Simulation summary

We ran optB88-vdW on TiPtS2Se2 (space group P2/m) and found that its unit cell volume (Z = 1) is 128.2 Å³.

When Na2TaBiO6 (space group R3, rhombohedral) is calculated with rev-vdW-DF2, the unit cell volume (hexagonal axes, 30 atoms) is 379.7 Å³ and the volume per atom is 12.66 Å³.

When MnPt6Cu (space group Fm-3m, cubic) is calculated with r²SCAN, the unit cell volume is 470.7 Å³ and the number of atoms in the cell is 32.

We ran r2SCAN+rVV10 on TiTe3 (space group P21/m, monoclinic) and found that its unit cell volume (Z = 2) is 218.9 Å³.